Simulation summary

Pt6GaGe (space group I-42m) by r²SCAN → unit cell volume 241.9 Å³, number of formula units Z 2
tetragonal CsIn2AsSe2 (space group P-4m2, tetragonal) by r²SCAN+rVV10 → unit cell volume (Z = 1) 187.4 Å³
trigonal cadmium silicon diphosphide (space group P3m1, trigonal) by r²SCAN+rVV10 → volume of the unit cell 85.93 Å³, number of formula units Z 1
trigonal Al3B5N8 (space group P3m1, trigonal) by r²SCAN+D3(BJ) → conventional cell volume 161.8 Å³, number of formula units Z 1
orthorhombic Al3In3P2As3Sb (space group Pmm2, orthorhombic) by GGA-PBEsol → conventional cell volume (12 atoms) 304.9 Å³, volume per atom 25.41 Å³
CuTa2S4 (space group Pmc21) by r²SCAN+rVV10 → cell volume V (14 atoms) 250.3 Å³
monoclinic Cd3SnSi2O8 (space group C2/m, monoclinic) by HSE → volume of the unit cell 396.0 Å³, number of atoms in the cell 28
orthorhombic MoW3NiSi7 (space group Pmm2, orthorhombic) by r²SCAN → cell volume V 184.4 Å³, number of formula units Z 1
MgIrO4 (space group P21/c) by MACE-MPA-0 (machine-learned potential) → unit cell volume 134.1 Å³, number of formula units Z 2
cubic PdCu7 (space group Im-3m, cubic) by GGA-PBE → unit cell volume (16 atoms) 200.5 Å³, volume per atom 12.53 Å³
beta-trilithium antimonide by rSCAN → volume of the conventional unit cell 282.6 Å³, number of atoms in the cell 16, volume per atom 17.66 Å³
rhombohedral AgTmS2 (space group R-3m, rhombohedral) by GGA-PBEsol → conventional cell volume (hexagonal axes) 236.4 Å³, number of formula units Z 3
L21 LuAu2In by MACE-MPA-0 (machine-learned potential) → volume of the conventional unit cell 330.9 Å³, number of atoms in the cell 16
cubic thallium monochloride (space group Fm-3m, cubic) by AM05 → cell volume V 265.8 Å³, number of atoms in the cell 8
tetragonal LiBa4Ga5Se12 (space group P-42_1c, tetragonal) by GGA-PBEsol → unit cell volume (44 atoms) 1192 Å³
tetragonal Pb2OF2 (space group P4_2/nmc, tetragonal) by GGA-PBE → cell volume V 413.6 Å³, number of formula units Z 4
rhombohedral K2ClBr (space group R-3m, rhombohedral) by r²SCAN+D3(BJ) → conventional cell volume (hexagonal axes) 391.4 Å³, number of formula units Z 3
Ca8Cd7As6Se6 (space group Pm) by r²SCAN+rVV10 → cell volume V 679.0 Å³, number of atoms in the cell 27
monoclinic aluminium trichloride (space group C2/m, monoclinic) by r²SCAN+D3 → volume of the unit cell (Z = 4) 354.9 Å³
rhombohedral RbUF6 (space group R-3, rhombohedral) by LDA+U → unit cell volume (hexagonal axes) 370.4 Å³, number of atoms in the cell 24, volume per atom 15.43 Å³
Tl4AgScH8 (space group Cmmm) by LDA → volume of the conventional unit cell 400.2 Å³, number of atoms in the cell 28
cubic HfZrMoAu (space group F-43m, cubic) by BEEF-vdW → unit cell volume 306.9 Å³, number of atoms in the cell 16
YAsTe (space group Pnma) by r²SCAN+rVV10 → unit cell volume 301.3 Å³, number of formula units Z 4
inverse perovskite Sr3PbO by r²SCAN → cell volume V 138.0 Å³, number of formula units Z 1
NiHgPb4 (space group I422) by GGA-PBE → unit cell volume 314.2 Å³, number of atoms in the cell 12, volume per atom 26.18 Å³
monoclinic Si2GeSn (space group Cm, monoclinic) by PET-OMAD-S (machine-learned potential) → unit cell volume 152.5 Å³, number of formula units Z 2, volume per atom 19.07 Å³
tetragonal LiTlSnSb2 (space group P-4m2, tetragonal) by GGA-PBE → unit-cell volume (Z = 1) 177.9 Å³, volume per atom 35.59 Å³
Ti6AlTlN2 (space group Fm-3m) by PET-OMat-S (machine-learned potential) → unit cell volume 582.0 Å³, number of atoms in the cell 40
PtSe2 (space group P-3m1) by PBE+D3 → unit cell volume (3 atoms) 59.46 Å³
AlN (space group F-43m) by PBEsol+D3 → volume of the conventional unit cell (8 atoms) 83.39 Å³, volume per atom 10.42 Å³
trigonal MgZnSSe (space group P3m1, trigonal) by r²SCAN → cell volume V 91.02 Å³, number of formula units Z 1, volume per atom 22.76 Å³
orthorhombic plumbous iodide (space group Pnma, orthorhombic) by r²SCAN+rVV10 → unit cell volume 484.7 Å³, number of formula units Z 4